DFT results

Formula & Symmetry & Method & Remark & Result \\
\hline
Ni$_{23}$B$_6$ & Fm$\bar{3}$m & DFT-r2SCAN & - & unit cell volume (116 atoms) 1104 Å³; volume per atom 9.520 Å³ \\
Gd$_4$MgIr & F$\bar{4}$3m & DFT-r2SCAN & - & unit cell volume 2666 Å³; number of formula units Z 16 \\
AgAuGa$_2$Se$_4$ & Ama2 & DFT-r2SCAN & - & unit cell volume (Z = 4) 800.9 Å³; volume per atom 25.03 Å³ \\
Na$_4$GeO$_4$ & P$\bar{4}$2$_1$c & DFT-r2SCAN & - & unit cell volume (18 atoms) 229.9 Å³; volume per atom 12.77 Å³ \\
MoRuN2 & P63/mmc & DFT-PBE & - & unit cell volume (8 atoms) 80.31 Å³; volume per atom 10.04 Å³ \\
Ga$_2$RuO$_6$ & C2/m & DFT-r2SCAN & - & unit cell volume (Z = 4) 430.9 Å³ \\
PbBi$_4$Ge$_5$O$_{18}$ & P1 & r2SCANh & - & unit cell volume (Z = 1) 425.6 Å³; volume per atom 15.20 Å³ \\
CsRbNaTlF$_6$ & F$\bar{4}$3m & DFT-r2SCAN & - & unit cell volume (Z = 4) 704.4 Å³ \\
ScInS$_3$ & C2/m & DFT-r2SCAN & - & unit cell volume 451.6 Å³; number of atoms in the cell 20; volume per atom 22.58 Å³ \\
SnGeSiN4 & Pm & PET-OMAD-S (machine-learned potential) & - & unit cell volume (Z = 2) 182.1 Å³ \\
zinc-blende BP & F$\bar{4}$3m & PBE+D3(BJ) & - & unit cell volume 91.77 Å³; number of formula units Z 4; volume per atom 11.47 Å³ \\
PbB$_2$Se$_4$ & I422 & rMS-RPBEl & - & unit cell volume (14 atoms) 322.3 Å³ \\
B2 CsI & - & r2SCAN-L & - & unit cell volume (2 atoms) 96.58 Å³; volume per atom 48.29 Å³ \\
LuAu$_2$AgGa$_2$ & P$\bar{3}$m1 & MACE-MPA-0 (machine-learned potential) & - & unit cell volume 112.9 Å³; number of atoms in the cell 6 \\
Fe₄NiMgO₈ & R3m & SevenNet-0 (machine-learned potential) & not the ground state & unit cell volume (hexagonal axes) 464.8 Å³; number of atoms in the cell 42 \\
AsCl$_3$ & P2$_1$2$_1$2$_1$ & r2SCAN+rVV10 & - & unit cell volume 437.9 Å³; number of atoms in the cell 16 \\